DFT results

Formula; Symmetry; Case; Functional; Lowest zone-center optical phonon frequency (negative if imaginary) [1/cm]
NiAu5; P4/mmm; -; HISS; 49.19
NiSi; Pmmn; under +1.5% shear between [010] and [100]; r2SCAN; 184.7